Calculated properties

According to HSE06 + spin-orbit coupling, conduction electrons in trigonal YInTeO6 (#163) has a peak relaxation-time-normalized power factor at 300 K of 2.6 ×10¹⁰ W/(m K² s), a peak relaxation-time-normalized power factor at 600 K of 7.1 ×10¹⁰ W/(m K² s) and a peak relaxation-time-normalized power factor at 900 K of 13 ×10¹⁰ W/(m K² s).

According to r2SCAN + spin-orbit coupling, conduction electrons in monoclinic TeS2 (tellurium disulfide) (#5) (remark: The undoped crystal's own electrons and holes change the coefficient by 10 μV/K or more up to 10¹⁸ per cm³ at 900 K, and the second set's often at heavier doping and lower temperature too. Those values hang on the gap, and on giving electrons and holes the same relaxation time. r2SCAN usually makes a gap too narrow. HSE06 gives these bands a gap of 1.77 eV) has a (PF/τ)_max (300 K, abs(S) ≥ 100 μV/K) of 7.0 ×10¹⁰ W/(m K² s).

According to HSE06 + spin-orbit coupling, electrons in monoclinic SiAs (C2/m) has a (PF/τ)_max (300 K, abs(S) ≥ 100 μV/K) of 22 ×10¹⁰ W/(m K² s).

According to r2SCAN + spin-orbit coupling, holes in pyrite-type palladium dinitride (#205) (remark: The undoped crystal's own electrons and holes change the coefficient by 10 μV/K or more up to 10²⁰ per cm³ at 300 K, up to 10²¹ at 600 K and up to 10²¹ at 900 K, and the second set's often at heavier doping and lower temperature too. Those values hang on the gap, and on giving electrons and holes the same relaxation time. r2SCAN usually makes a gap too narrow. HSE06 gives these bands a gap of 0.16 eV) has a peak relaxation-time-normalized power factor at 300 K of 150 ×10¹⁰ W/(m K² s), a peak relaxation-time-normalized power factor at 600 K of 290 ×10¹⁰ W/(m K² s) and a peak relaxation-time-normalized power factor at 900 K of 210 ×10¹⁰ W/(m K² s).

According to HSE06 + spin-orbit coupling, holes in monoclinic Y2(CN2)3 (yttrium cyanamide) (#12) has a peak relaxation-time-normalized power factor at 300 K of 9.2 ×10¹⁰ W/(m K² s), a peak relaxation-time-normalized power factor at 600 K of 19 ×10¹⁰ W/(m K² s) and a peak relaxation-time-normalized power factor at 900 K of 26 ×10¹⁰ W/(m K² s).

According to HSE06 + spin-orbit coupling, holes in cubic LiSbF4 (lithium tetrafluoroantimonate(III)) (#198) (remark: The holes are so heavy that they may hop rather than move in bands, which the calculation assumes) has a peak relaxation-time-normalized power factor at 300 K of 12 ×10¹⁰ W/(m K² s), a peak relaxation-time-normalized power factor at 600 K of 11 ×10¹⁰ W/(m K² s) and a peak relaxation-time-normalized power factor at 900 K of 11 ×10¹⁰ W/(m K² s).

At the r2SCAN + spin-orbit coupling level, electrons in β-tridymite SiO2 (P63/mmc) shows a peak relaxation-time-normalized power factor at 300 K of 3.4 ×10¹⁰ W/(m K² s), a peak relaxation-time-normalized power factor at 600 K of 9.2 ×10¹⁰ W/(m K² s) and a peak relaxation-time-normalized power factor at 900 K of 17 ×10¹⁰ W/(m K² s).

At the r2SCAN + spin-orbit coupling level, holes in orthorhombic Ca2GaAlO5 (#46) shows a peak relaxation-time-normalized power factor at 300 K of 8.2 ×10¹⁰ W/(m K² s), a peak relaxation-time-normalized power factor at 600 K of 16 ×10¹⁰ W/(m K² s) and a peak relaxation-time-normalized power factor at 900 K of 24 ×10¹⁰ W/(m K² s).

At the HSE06 + spin-orbit coupling level, holes in orthorhombic WCoB (#62) shows a peak relaxation-time-normalized power factor at 900 K of 0.10 ×10¹⁰ W/(m K² s).

At the r2SCAN + spin-orbit coupling level, holes in orthorhombic InO(OH) (indium oxide hydroxide) (#31) shows a peak relaxation-time-normalized power factor at 300 K of 20 ×10¹⁰ W/(m K² s), a peak relaxation-time-normalized power factor at 600 K of 46 ×10¹⁰ W/(m K² s) and a peak relaxation-time-normalized power factor at 900 K of 53 ×10¹⁰ W/(m K² s).

At the HSE06 + spin-orbit coupling level, conduction electrons in monoclinic Bi2Se3 (dibismuth triselenide) (#11) shows a peak relaxation-time-normalized power factor at 300 K of 7.3 ×10¹⁰ W/(m K² s), a peak relaxation-time-normalized power factor at 600 K of 15 ×10¹⁰ W/(m K² s) and a peak relaxation-time-normalized power factor at 900 K of 21 ×10¹⁰ W/(m K² s).

At the r2SCAN+U + spin-orbit coupling level, holes in orthorhombic Li2NiO2 shows a peak relaxation-time-normalized power factor at 300 K of 22 ×10¹⁰ W/(m K² s), a peak relaxation-time-normalized power factor at 600 K of 47 ×10¹⁰ W/(m K² s) and a peak relaxation-time-normalized power factor at 900 K of 59 ×10¹⁰ W/(m K² s).